Calculated properties

| compound | symmetry | theory | permittivity at 633 nm (ε1) | permittivity at 633 nm (ε2) |
|---|---|---|---|---|
| Pd8SnSi2 | C2/m | DFT (r2SCAN) | -3.8 | 18 |
| SrAu3Al4 | P4/mmm | DFT (r2SCAN) | -12 | 9.6 |
| Th2RuPt3Si4 | P-4m2 | DFT (r2SCAN) | 10 | 21 |
| HfTiMo4 | F-43m | DFT (r2SCAN) | 0.64 | 41 |
| Ag5Zn2In2 | P-1 | DFT (r2SCAN) | -24 | 17 |
| ThRhSn | P-62m | DFT (r2SCAN) | 6.6 | 25 |
| Ba2SrAg2 | P4/mbm | DFT (r2SCAN) | -7.2 | 7.7 |
| Au2SiSb | R-3m | DFT (r2SCAN) | -30 | 26 |
| LaRuGa4 | Pmma | DFT (r2SCAN) | 8.3 | 24 |
| Y2ScPd3 | P-3m1 | DFT (r2SCAN) | -6.6 | 8.0 |
| Mg5Rh4Au | P4/mmm | DFT (r2SCAN) | -9.1 | 15 |
| Au6Zn8Ge | R-3 | DFT (r2SCAN) | -15 | 21 |